Computed values

Br$_{10}$IrY$_6$ (P$\bar{1}$, #2)
functional: r²SCAN+rVV10
magnetisation: 0.022 T

CaO$_7$V$_2$Zr (C2, #5)
functional: r²SCAN+U
magnetisation: 0.15 T

Ce$_4$S$_8$Tl (C2/m, #12)
functional: r²SCAN+rVV10
magnetisation: 0.028 T
spin polarisation at Fermi level: 99 %

Mn2TaTe6 (C2/m)
functional: r²SCAN+rVV10
magnetisation: 0.34 T
spin polarisation at Fermi level: 64 %

CeMgCu2 (P63/mmc)
functional: r²SCAN
magnetisation: 0.016 T

O$_{12}$TcY$_6$ (R$\bar{3}$, #148)
functional: r²SCAN
magnetisation: 0.046 T

La5AlSi2 (I4/mcm)
functional: r²SCAN
magnetisation: 0.006 T
spin polarisation at Fermi level: 29 %

SrScBi (I4/mmm)
functional: r²SCAN+rVV10
magnetisation: 0.10 T
spin polarisation at Fermi level: 56 %